Calculated properties

[r2SCAN meta-GGA] Be4SeS3 (P-43m): cell volume (8 atoms) = 120.7 Å³, volume per atom = 15.09 Å³
[r2SCAN meta-GGA] ilmenite-type CaSnO3: cell volume (hexagonal axes, 30 atoms) = 404.1 Å³
[SevenNet-0 (machine-learned potential)] hexagonal La2O3 (P-3m1, No. 164): cell volume (5 atoms) = 83.08 Å³
[r2SCAN meta-GGA] Co1 Pt1 (C2/m, No. 12): cell volume = 320.6 Å³, number of formula units Z = 12
[DFT (PBEsol)] Au4 Na1 P2 Rb1 (I-4, No. 82): cell volume = 468.6 Å³, number of atoms in the cell = 16
[r2SCAN meta-GGA] Hg2GaC (P21/c): cell volume = 673.3 Å³, number of atoms in the cell = 32, volume per atom = 21.04 Å³
[r2SCAN meta-GGA] ErNiSi2 (Cmcm): cell volume (16 atoms) = 252.3 Å³
[SevenNet-l3i5 (machine-learned potential)] Co1 Pd1 (P3m1, No. 156): cell volume = 215.4 Å³, number of formula units Z = 8
[DFT (PBEsol)] Cu1 In1 Pt1 Sc1 (F-43m, No. 216): cell volume (Z = 4) = 265.8 Å³
[HSE06 hybrid DFT] As2 In4 N1 P1 (Amm2, No. 38): cell volume = 385.4 Å³, number of atoms in the cell = 16
[DFT-LDA] Co6 Ge6 Sc1 (P6/mmm, No. 191): cell volume (13 atoms) = 160.2 Å³
[vdW-DF3-opt1] Rb2TlP (Amm2): cell volume = 290.8 Å³, number of atoms in the cell = 8